Calculated properties

r²SCAN gives gamma′-TiCo₃ a calculated density of 8.08 g/cm3, a cohesive energy of 4.88 eV atom⁻¹ and a DOS at E_F of 0.85 per eV per atom.

r²SCAN gives amorphous Zr70Si16Ta14 (remark: a learned potential made the glass) a mass density (ρ) of 7.41 g/cm3.

r²SCAN+rVV10 gives amorphous aluminum lanthanum oxynitride (La/(Al+La) = 0.33, N/(N+O) = 0.38) (remark: a learned potential made the glass) a mass density (ρ) of 4.50 g/cm3.

r²SCAN+rVV10 gives amorphous Se₀.₃₉As₀.₃₂Te₀.₂₉ (remark: a learned potential made the glass) a mass density (ρ) of 4.88 g/cm3.

r²SCAN+U predicts that SmCuZnAs2 (P3m1) has a calculated density of 7.08 g/cm3.

r²SCAN+rVV10 gives amorphous Si56Zr24Al20 oxynitride with 10% N (remark: a learned potential made the glass) a mass density (ρ) of 3.22 g/cm3.

r²SCAN gives LaTi₄Se₈ (R3̄m) a calculated density of 4.90 g/cm3.

r²SCAN+rVV10 gives amorphous Al₀.₆₇B₀.₃₃O₁.₅ (remark: a learned potential made the glass) a mass density (ρ) of 2.816 g/cm3, a modulus of elasticity of 116.621 GPa, an average number of nearest neighbors per cation of 4.096, an average bond length of 1.704 Å and a per-atom formation energy of -2.983 eV atom⁻¹.

r²SCAN predicts that CuHfN₂ (P3m1) has a calculated density of 9.567 g/cm3, an average nearest-neighbour interatomic distance of 2.012 Å, a lattice parameter along the a axis of 3.236 Å, a unit cell dimension c of 5.167 Å and an average nearest-neighbor distance at the 4-coordinate Cu site of 2.045 Å.

r²SCAN gives Sr₂Au₇Sn (P4̄m2) a calculated density of 12 g/cm3.

r²SCAN+rVV10 gives HfTiMnNiSi₂ (P2₁/m) a calculated density of 7.75 g/cm3, a signed distance to the hull of all other phases (positive above) of 19 meV atom⁻¹, a cohesive energy of 5.73 eV atom⁻¹ and a DOS at E_F of 0.35 per eV per atom.

r²SCAN gives arsenopyrite-type FeAsSe a calculated density of 7.41 g/cm3, a signed distance to the hull of all other phases (positive above) of 82 meV atom⁻¹ and a cohesive energy of 3.56 eV atom⁻¹. In experiments on FeAsSe (P21/c), the density is 7.24 g/cm³ (arsenopyrite type, 298 K, X-ray density).

r²SCAN gives Li19Cu2Zn3Si8 (P-6m2) a calculated density of 2.25 g/cm3, a signed distance to the hull of all other phases (positive above) of 58 meV atom⁻¹, a cohesive energy of 2.72 eV atom⁻¹ and a DOS at E_F of 0.20 per eV per atom.

r²SCAN predicts that Ce₆Mg₂₃As (Fm3̄m) has a calculated density of 3.17 g/cm3.

r²SCAN gives UNi₄Zn (F4̄3m) (+2.4% biaxial strain in the (001) plane) a calculated density of 11.19 g/cm3, an average nearest-neighbour interatomic distance of 2.502 Å, a minimum distance from Ni to its nearest neighbors of 2.370 Å, a maximum distance from Ni to its first-shell neighbors of 2.477 Å and a perpendicular strain ε_⊥ along the (001) normal of -2.683 %.

r²SCAN gives AlTi₄N₃ MAX phase a calculated density of 4.81 g/cm3, a signed distance to the hull of all other phases (positive above) of -23 meV atom⁻¹, a cohesive energy of 6.23 eV atom⁻¹ and a DOS at E_F of 0.15 per eV per atom. As measured, AlTi4N3 (P63/mmc) has a density of 4.7 g/cm³ (413 MAX phase).

r²SCAN+rVV10 gives YSbTe (P4/nmm) a calculated density of 6.70 g/cm3, a signed distance to the hull of all other phases (positive above) of -68 meV atom⁻¹, a cohesive energy of 4.53 eV atom⁻¹ and a DOS at E_F of 0.17 per eV per atom.

r²SCAN+rVV10 gives Sc₂GeTe₄ (P2/m) a calculated density of 5.49 g/cm3, a signed distance to the hull of all other phases (positive above) of 62 meV atom⁻¹ and a cohesive energy of 4.20 eV atom⁻¹.

PBEsol gives AgErS₂ (R3̄m) a calculated density of 7.084 g/cm3, an average nearest-neighbour interatomic distance of 2.713 Å, a lattice parameter along the a axis of 3.979 Å, a unit cell dimension c of 17.40 Å and an average nearest-neighbor distance at the 6-coordinate Ag site of 2.725 Å.

r²SCAN gives amorphous Fe₀.₆₁Co₀.₁₆B₀.₁₂Si₀.₁₁ (remark: a learned potential made the glass) a mass density (ρ) of 7.28 g/cm3.

r²SCAN predicts that L21 ScNi₂Sn has a calculated density of 7.77 g/cm3, a signed distance to the hull of all other phases (positive above) of 2 meV atom⁻¹ and a DOS at E_F of 0.57 per eV per atom.

r²SCAN+rVV10 gives Be₂CON₂ (Pmn2₁) a calculated density of 2.85 g/cm3, a signed distance to the hull of all other phases (positive above) of 21 meV atom⁻¹ and a cohesive energy of 6.07 eV atom⁻¹.

r²SCAN predicts that NbWPt₂ (Pmmm) has a calculated density of 17.63 g/cm3, an average nearest-neighbour interatomic distance of 2.738 Å, a lattice parameter along the a axis of 2.760 Å, a cell parameter along the b axis of 4.115 Å, a unit cell dimension c of 5.529 Å and an average nearest-neighbor distance at the 12-coordinate Pt site of 2.812 Å.

r²SCAN predicts that NiThN₂ (P4/mmm) has a calculated density of 10.46 g/cm3, a signed distance to the hull of all other phases (positive above) of 30 meV atom⁻¹, a cohesive energy of 6.11 eV atom⁻¹ and a DOS at E_F of 0.31 per eV per atom.

r²SCAN predicts that Tl₂GaGe₂Si₂BO₁₂ (C2/c) has a calculated density of 5.05 g/cm3, a signed distance to the hull of all other phases (positive above) of 18 meV atom⁻¹ and a cohesive energy of 5.39 eV atom⁻¹.

r²SCAN predicts that Fe4Ga4B (P4/mcc) has a calculated density of 6.85 g/cm3, a signed distance to the hull of all other phases (positive above) of 108 meV atom⁻¹, a cohesive energy of 4.07 eV atom⁻¹ and a DOS at E_F of 0.38 per eV per atom.

r²SCAN+rVV10 predicts that amorphous Zr₀.₅₁Si₀.₄₉O₂ (remark: a learned potential made the glass) has a mass density (ρ) of 3.82 g/cm3.

r²SCAN gives Ni₄Zn₃Si (P4/mmm) a calculated density of 8.34 g/cm3, a signed distance to the hull of all other phases (positive above) of 24 meV atom⁻¹, a cohesive energy of 3.79 eV atom⁻¹ and a DOS at E_F of 0.36 per eV per atom.

r²SCAN gives BaIr₂B₂ (I4/mmm) a calculated density of 10.16 g/cm3, a signed distance to the hull of all other phases (positive above) of -32 meV atom⁻¹, a cohesive energy of 6.34 eV atom⁻¹ and a DOS at E_F of 0.23 per eV per atom.

r²SCAN predicts that C15 YFe2 (Fd-3m) has a calculated density of 6.68 g/cm3.

r²SCAN+rVV10 predicts that amorphous Hf61La21Lu18 oxide (remark: a learned potential made the glass) has a mass density (ρ) of 8.548 g/cm3, a modulus of elasticity of 115.324 GPa, an average number of nearest neighbors per cation of 6.324, an average bond length of 2.217 Å and a per-atom formation energy of -3.750 eV atom⁻¹.

r²SCAN gives Co₃Pd (P6₃/mmc) a calculated density of 9.88 g/cm3, a cohesive energy of 4.53 eV atom⁻¹ and a DOS at E_F of 0.46 per eV per atom.